Simulation summary

According to the study of a defect in HSE06 (with r2SCAN's lattice and size correction), Nb on Hf's site in cotunnite HfO2 (Pnma) has a defect's acceptor level by HSE06, above the valence-band top of 4.05 eV, a defect's deepest level by HSE06, from the nearer band edge of 1.45 eV and a dopant donor level below the conduction-band bottom, by HSE06 of 1.45 eV.